Calculations on LiZr$_{2}$N$_{2}$Br$_{2}$ (R-3m) with rev-vdW-DF2 yield a unit-cell volume (hexagonal axes, Z = 3) of 363.9 Å³ and a volume per atom of 17.33 Å³.
With MACE-MPA-0 (machine-learned potential), we obtain for IrCo (C2/m) a unit cell volume (8 atoms) of 103.3 Å³.
Calculations on BaCuInSn (R3m) with PBEsol yield a volume of the conventional unit cell (hexagonal axes, Z = 3) of 333.1 Å³.
Calculations on HfPt$_{2}$Au (P4/mmm) with r²SCAN yield a cell volume V (4 atoms) of 67.33 Å³.
With PBEsol, we obtain for Zn$_{2}$CuGaSe$_{4}$ (Pmm2) a unit cell volume of 177.4 Å³, a number of atoms in the cell of 8 and a volume per atom of 22.17 Å³.
With r²SCAN, we obtain for LaGaGe$_{2}$O$_{7}$ (P2$_{1}$/c) a unit-cell volume (Z = 4) of 562.8 Å³.
Calculations on BiIn$_{3}$S$_{6}$ (P2$_{1}$/m) with r²SCAN+rVV10 yield a unit cell volume (20 atoms) of 442.2 Å³ and a volume per atom of 22.11 Å³.
Calculations on CoAlO3 (R-3) with PBEsol yield a unit-cell volume (hexagonal axes) of 255.0 Å³ and a number of formula units Z of 6.
Calculations on Ba3ZrTi2O9 (P4mm) with r²SCAN yield a volume of the conventional unit cell (Z = 1) of 203.0 Å³.
With PBE, we obtain for LuAlO$_{3}$ (C2/m) a cell volume of 234.3 Å³ and a number of atoms in the cell of 20.
Calculations on K$_{2}$SO$_{4}$ (Pnma) with LAK yield a unit cell volume of 420.0 Å³ and a number of atoms in the cell of 28.
Calculations on RhSnS (P21/c) with MACE-MPA-0 (machine-learned potential) yield a unit cell volume of 229.5 Å³ and a number of formula units Z of 4.
With PET-OMat-S (machine-learned potential), we obtain for MgCd$_{5}$S$_{6}$ (Cm) a conventional cell volume of 615.4 Å³ and a number of atoms in the cell of 24.
With r²SCAN, we obtain for Na$_{2}$Au (I4/mcm) a unit-cell volume (Z = 4) of 299.2 Å³.
Calculations on CO2 (Pbcn) with HSE06+D3 yield a volume of the unit cell (12 atoms) of 189.4 Å³.
Calculations on CsErS$_{2}$ (R-3m) with r²SCAN yield a unit-cell volume (hexagonal axes, Z = 3) of 341.3 Å³.
Calculations on Rb2Cd2PBi (P4mm) with PET-MAD-S 1.6 (machine-learned potential) yield a volume of the unit cell (6 atoms) of 190.0 Å³ and a volume per atom of 31.67 Å³.
With PBEsol, we obtain for Mg2Si2PSb3 (C2) a unit-cell volume of 435.3 Å³, a number of formula units Z of 2 and a volume per atom of 27.20 Å³.
With PBEsol, we obtain for YLuInSc$_{3}$Pd$_{6}$ (Imm2) a unit cell volume of 437.7 Å³, a number of atoms in the cell of 24 and a volume per atom of 18.24 Å³.
With r²SCAN+D3(BJ), we obtain for Hf$_{2}$Zr$_{2}$S$_{7}$Se (Cm) a volume of the unit cell of 548.1 Å³, a number of formula units Z of 2 and a volume per atom of 22.84 Å³.
Calculations on ordered GaSe$_{0.75}$S$_{0.25}$ (P3m1) with rev-vdW-DF2 yield a volume of the conventional unit cell of 385.8 Å³, a number of atoms in the cell of 16 and a volume per atom of 24.11 Å³.
Calculations on NaCaCdBi (F-43m) with HSEsol yield a unit cell volume of 442.9 Å³ and a number of atoms in the cell of 16.
Calculations on Zr$_{3}$Sn$_{3}$N$_{8}$ (R-3m) with BLYP yield a unit cell volume (hexagonal axes, 42 atoms) of 598.8 Å³.
With PBE, we obtain for ZrNbCN (I4$_{1}$md) a unit cell volume (16 atoms) of 189.7 Å³ and a volume per atom of 11.86 Å³.